First-principles data

Within PBEsol, Ca4Co3Ir3Pb2 (space group R-3m) (1 + 1 superlattice) is found to have a volume of 18.7 Å³/atom. Within r2SCAN + SOC, SnAg3Y3S8 (space group R-3m) is found to have a valence spin splitting of 0.00 meV, a valence spin splitting coefficient α of 0.00 eV Å, a conduction spin splitting of 0.00 meV and a conduction spin splitting coefficient α of 0.00 eV Å. Within r2SCAN, TlCsO2 (space group R-3m) is found to have a hole mass (in the ab plane) of 2.2 m_e and a hole mass (along c) of 2.0 m_e. Within r2SCAN+U, a FeLaTeO6(10-13) slab (space group P-31c) (remark: perhaps lowered by a distortion) is found to have a surface energy of 1.13 J/m2. Within PBEsol+D3, Ga7InSe7S (space group P3m1) (at p = 6 GPa) is found to have a computed smallest direct gap of 0.954 eV. Cu2Ta (space group P6/mmm) was studied in PBEsol, where its resistivity at 300 K equals 11.3 μΩ cm. The (110) surface of CrSb2 (space group Pnnm) (ending in Sb over Sb and 2 Cr) was studied in r2SCAN, where its outer atoms move out from slab middle (Sb) equals -0.51 Å. Si3C2 (space group Cm) was studied in HSE06, where its volume equals 11.7 Å³/atom. Ir2Ni (space group Pnma) was studied in r2SCAN, where its formation energy equals 0.06 eV/atom. Within r2SCAN, Co2RhIr (space group I-4m2) is found to have a field gradient's asymmetry (Rh) of 0.00. Within r2SCAN, GaZnMn4C2 (space group P-6m2) is found to have a shear modulus of 103 GPa, a Young's modulus of 250 GPa, a Poisson ratio of 0.22, a density of 6.89 g/cm³, a hydrostatic bulk modulus of 149 GPa and a universal anisotropy index of 0.00. Within HSE06, Al2GaTe3 (space group C2/m) is found to have a formation energy of -0.50 eV/atom. Within r2SCAN, ZnAu2Ni (space group P4mm) is found to have a formation energy of -0.09 eV/atom. ordered MgSe0.75S0.25 (space group Pmn2_1) was studied in HSE06, where its computed least direct gap equals 3.87 eV and its computed band gap with spin-orbit coupling equals 3.78 eV. Mn3V2Ti (space group P4/mmm) was studied in r2SCAN + SOC, where its orbital moments (spins along c, Ti) equals -0.011 μB, its orbital moments (spins along c, V) equals -0.022 μB and its orbital moments (spins along a, V) equals -0.023 μB. Li2SiWO6 (space group R3) was studied in HSE06, where its elastic constant C33 equals 133.3 GPa, its elastic constant C44 equals 19.90 GPa, its Poisson's ratio (Hill average) equals 0.302, its longitudinal speed of sound in a polycrystal equals 5.572 km/s, its transverse speed of sound in a polycrystal equals 2.968 km/s and its elastic Debye temperature equals 462.7 K. Within r2SCAN+U, MoGd3O7 (space group P2_12_12_1) is found to have a bulk over shear modulus of 1.82, a longitudinal sound speed of 5.34 km/s, a transverse sound speed of 3.01 km/s, a mean sound speed of 3.34 km/s, a Debye temperature of 419 K and a minimum lattice thermal conductivity of 1.1 W/(m K). ZnPt5 (space group Cmmm) was studied in r2SCAN, where its states at the Fermi level equals 0.78 per eV per atom. BeMgS2 (space group I-42d) (wavelength: 248, thickness: 2000, diameter: 50, bias: 3, gap: HSE06, bands: semilocal) was studied in AMSET (on r2SCAN's bands), where its mobility of electrons in the photodiode equals 153.3 cm²/(V s) and its mobility of holes in the photodiode equals 25.3 cm²/(V s). MgPt4ZnGa2 (space group R-3m) was studied in r2SCAN, where its permittivity at 633 nm (ε1) equals -7.0 and its permittivity at 633 nm (ε2) equals 8.1. Within HSE06, PaScGeO6 (space group P-31c) is found to have a computed least direct gap of 4.76 eV, a computed band gap with spin-orbit coupling of 4.62 eV and a computed least direct gap with spin-orbit coupling of 4.65 eV. Within r2SCAN, an IrRhVMg(1 0 1) slab (space group P4mm) (outermost layer a half-occupied layer of Mg, subsurface Ir) is found to have a work function of 4.21 eV. CdCa2Se2F2 (space group P-4m2) was studied in r2SCAN, where its volume equals 20.0 Å³/atom. Within r2SCAN, AlV6Ge (space group Pm-3) is found to have a log moment slope with log volume of 0.40 and a hydrostatic bulk modulus of 183 GPa. Ca4RhBi (space group C2/c) was studied in r2SCAN, where its bulk modulus equals 29 GPa. Within r2SCAN + SOC, holes in Ba2MgSbAs (space group Cmc21) (remark: The undoped crystal's own electrons and holes change the coefficient by 10 μV/K or more up to 10¹⁸ per cm³ at 900 K, and the second set's often at heavier doping and lower temperature too. Those values hang on the gap, and on giving electrons and holes the same relaxation time. r2SCAN usually makes a gap too narrow. HSE06 gives these bands a gap of 1.24 eV) is found to have a Seebeck coefficient at 300 K (doping 1e+18 per cm³) of 430 μV/K, a Seebeck coefficient at 300 K (doping 1e+19 per cm³) of 245 μV/K, a Seebeck coefficient at 300 K (doping 1e+20 per cm³) of 114 μV/K and a Seebeck coefficient at 300 K (doping 1e+21 per cm³) of 32 μV/K. MnNaGeF5 (space group C2/c) was studied in r2SCAN+U, where its energy above hull equals 172 meV/atom and its density equals 3.34 g/cm³. A neutral native O interstitial in tantalum pentoxide (space group Cmmm) (28-atom supercell) was studied in PBEsol, where its largest shift of a host atom equals 0.725 Å. Within DD-r2SCANH, Cs2RbInF6 (space group R-3) is found to have a computed smallest direct gap of 11.23 eV. Sn4Cu4Nd3 (space group Immm) was studied in r2SCAN+rVV10, where its formation energy equals -0.60 eV/atom. Within r2SCAN, FeHfSc2 (space group Pnma) is found to have a mean spins within spheres (Fe) of 1.59 μB. PoCl6F2 (space group P-1) was studied in r2SCAN+rVV10 shifted to the HSE06 gap, where its computed onset above band gap equals 0.41 eV, its onset of direct absorption at 10 per μm equals 3.45 eV, its direct absorption at 589 nm equals 1.1 per μm and its efficiency of an ideal solar cell 0.5 μm thick by direct absorption equals 15.7 %.